| Compound | Space group | Method | Remark | Result |
|---|---|---|---|---|
| Cu8Ga | I4/mmm, no. 139 | PET-OMat-S (machine-learned potential) | - | unit cell volume (Z = 2) 218.6 Å³ |
| ScZr2In3 | Cmmm, no. 65 | r²SCAN | - | unit cell volume (Z = 2) 263.7 Å³; volume per atom 21.97 Å³ |
| MnFe2Ge3 | Cmmm, no. 65 | r²SCAN | - | unit cell volume 176.3 Å³; number of formula units Z 2; volume per atom 14.69 Å³ |
| β-magnesium silicide | - | r2SCAN-L | - | unit cell volume 248.6 Å³; number of atoms in the cell 12; volume per atom 20.72 Å³ |
| AgLiS | Cmcm | LDA | - | unit cell volume 207.3 Å³; number of atoms in the cell 12; volume per atom 17.27 Å³ |
| BiSH | P4/nmm, no. 129 | SevenNet-0 (machine-learned potential) | doubtful: it relaxed to a cell whose proportions differ from the given one's by over 8% | unit cell volume (Z = 2) 100.3 Å³ |
| Ba2AlF7 | P42/m | r²SCAN | - | unit cell volume 337.8 Å³; number of atoms in the cell 20 |
| Au2HgSiS2Se2 | Fmm2, no. 42 | HSE06 | - | unit cell volume (32 atoms) 760.6 Å³ |
| Ta3W | P4/mmm, no. 123 | PBEsol | - | unit cell volume 68.30 Å³; number of atoms in the cell 4 |
| Hf3FeSn | P21/m | r²SCAN | - | unit cell volume 202.0 Å³; number of atoms in the cell 10; volume per atom 20.20 Å³ |
| Y3Au2In | P4/mmm, no. 123 | SOGGA | - | unit cell volume (6 atoms) 139.2 Å³; volume per atom 23.20 Å³ |
| Ca8Te3SeF8 | C2/m, no. 12 | PBEsol | - | unit cell volume 745.2 Å³; number of atoms in the cell 40 |
| SrV3O8 | P21/m | PBE+U | - | unit cell volume 328.3 Å³; number of formula units Z 2 |
| MgV2O5 | Cmcm, no. 63 | r2SCAN+U+rVV10 | - | unit cell volume (32 atoms) 400.3 Å³ |
| InZrCu4 | F-43m, no. 216 | PET-OMat-S (machine-learned potential) | - | unit cell volume 358.0 Å³; number of atoms in the cell 24 |
| BaHgO2 | R-3m | vdW-DF-C09 | - | unit cell volume (hexagonal axes) 272.9 Å³; number of formula units Z 3; volume per atom 22.74 Å³ |